First-principles data

Task: estimate the PBEsol+DMFT at 600 K with a fixed double counting result for LaFeGeH (P4/nmm) (double counting: fixed, bands: pbesol, kelvin: 600).
Answer: magnetic-ion contribution to the states at the poorer edge of the DMFT gap (0 if there is no gap or a wide band sets it) 0.00 %

Q: What does r2SCAN give for YMgZn₃ (#63)?
A: The bulk modulus K is 65 GPa.